DFT results

Task: estimate the optB86b-vdW result for KInO2 in R-3m.
Answer: magnetic moment 0.00 μB per formula unit

Q: What does r2SCAN give for FeGaAl in I4mm?
A: The magnetic moment is 0.00 μB per formula unit.

Q: What does PBE+U give for La3FePbO8 in Cmcm (remark: another spin order may be lower)?
A: The magnetic moment is 5.00 μB per formula unit.

Q: What does r2SCAN give for YbZnSn in P6_3mc?
A: The magnetic moment is 0.00 μB per formula unit.